When Cr<sub>2</sub>Ba<sub>2</sub>OSe<sub>2</sub>F<sub>2</sub> (I4/mmm, no. 139) is calculated with DFT (r2SCAN), the threshold photon energy ħω_ib for interband absorption is 1.85 eV, the solar absorptance at zero transmittance is 80 %, the luminous transmittance T<sub>lum</sub> for a 10 nm thin film is 73 %, the hyperbolic window width is 0.00 eV and the average interband contribution to Im(ε) in the 800–2500 nm range is 0.07.

We ran DFT (r2SCAN) on CaAg7Ga5 (Imm2) and found that its average Bader volume of Ca is 14.3 Å^3, its average Bader volume of Ag is 19.4 Å^3 and its average Bader volume of Ga is 16.2 Å^3.